Simulation summary

monoclinic Cs3K2NpO6 in C2/m | r2SCAN meta-GGA | mean Bader basin volume V_Bader of Cs: 32.9 Å³ | mean Bader basin volume V_Bader of K: 20.0 Å³ | mean Bader basin volume V_Bader of Np: 13.4 Å³ | mean Bader basin volume V_Bader of O: 16.6 Å³
orthorhombic Sc2Au4Al3 in Cmce | r2SCAN meta-GGA | mean Bader basin volume V_Bader of Sc: 11.8 Å³ | mean Bader basin volume V_Bader of Au: 28.6 Å³ | mean Bader basin volume V_Bader of Al: 7.6 Å³
orthorhombic Ac3SbN2 in Cmcm | r2SCAN+rVV10 | mean Bader basin volume V_Bader of Ac: 28.9 Å³ | mean Bader basin volume V_Bader of Sb: 57.2 Å³ | mean Bader basin volume V_Bader of N: 17.2 Å³
CsFe2F6 in Pnma | r2SCAN+U | mean Bader basin volume V_Bader of Cs: 36.2 Å³ | mean Bader basin volume V_Bader of Fe: 8.4 Å³ | mean Bader basin volume V_Bader of F: 14.6 Å³
Fr2KPdF6 in I4/mmm | r2SCAN meta-GGA | mean Bader basin volume V_Bader of Fr: 37.6 Å³ | mean Bader basin volume V_Bader of K: 18.0 Å³ | mean Bader basin volume V_Bader of Pd: 12.1 Å³ | mean Bader basin volume V_Bader of F: 15.3 Å³
C4H2Ag2O4 in P21/c | r2SCAN+rVV10 | mean Bader basin volume V_Bader of Ag: 18.2 Å³ | mean Bader basin volume V_Bader of H: 4.9 Å³ | mean Bader basin volume V_Bader of C: 6.6 Å³ | mean Bader basin volume V_Bader of O: 13.9 Å³
monoclinic Sc4FeBi in C2/c | r2SCAN meta-GGA | mean Bader basin volume V_Bader of Sc: 15.9 Å³ | mean Bader basin volume V_Bader of Fe: 28.8 Å³ | mean Bader basin volume V_Bader of Bi: 44.1 Å³
cubic AlCr2Se4 in Fd-3m | r2SCAN meta-GGA | mean Bader basin volume V_Bader of Al: 7.2 Å³ | mean Bader basin volume V_Bader of Cr: 11.2 Å³ | mean Bader basin volume V_Bader of Se: 30.0 Å³
tetragonal Ca8Sb5P in I-4 | r2SCAN+rVV10 | mean Bader basin volume V_Bader of Ca: 15.1 Å³ | mean Bader basin volume V_Bader of Sb: 48.4 Å³ | mean Bader basin volume V_Bader of P: 40.3 Å³
A-site-ordered perovskite CCTO | r2SCAN meta-GGA | mean Bader basin volume V_Bader of Ca: 10.9 Å³ | mean Bader basin volume V_Bader of Cu: 9.5 Å³ | mean Bader basin volume V_Bader of Ti: 6.8 Å³ | mean Bader basin volume V_Bader of O: 11.3 Å³
tetragonal W2CoIr9 in P4/mmm | r2SCAN meta-GGA | mean Bader basin volume V_Bader of W: 11.7 Å³ | mean Bader basin volume V_Bader of Co: 9.7 Å³ | mean Bader basin volume V_Bader of Ir: 15.3 Å³
rhombohedral La4PdAgAu2 in R-3m | r2SCAN meta-GGA | mean Bader basin volume V_Bader of La: 23.1 Å³ | mean Bader basin volume V_Bader of Pd: 28.8 Å³ | mean Bader basin volume V_Bader of Ag: 27.8 Å³ | mean Bader basin volume V_Bader of Au: 31.4 Å³
orthorhombic CrMnRu in Imma | r2SCAN meta-GGA | mean Bader basin volume V_Bader of Cr: 9.9 Å³ | mean Bader basin volume V_Bader of Mn: 10.4 Å³ | mean Bader basin volume V_Bader of Ru: 16.3 Å³
monoclinic SrBi3Ru4O14 in C2 | r2SCAN meta-GGA | mean Bader basin volume V_Bader of Sr: 15.4 Å³ | mean Bader basin volume V_Bader of Bi: 16.8 Å³ | mean Bader basin volume V_Bader of Ru: 10.8 Å³ | mean Bader basin volume V_Bader of O: 12.1 Å³
tetragonal Fr2CaBr2Cl2 in I4/mmm | r2SCAN+rVV10 | mean Bader basin volume V_Bader of Fr: 43.7 Å³ | mean Bader basin volume V_Bader of Ca: 13.0 Å³ | mean Bader basin volume V_Bader of Br: 45.4 Å³ | mean Bader basin volume V_Bader of Cl: 32.4 Å³
orthorhombic CsAuThTe3 in Cmcm | r2SCAN+rVV10 | mean Bader basin volume V_Bader of Cs: 38.1 Å³ | mean Bader basin volume V_Bader of Au: 26.9 Å³ | mean Bader basin volume V_Bader of Th: 23.2 Å³ | mean Bader basin volume V_Bader of Te: 43.0 Å³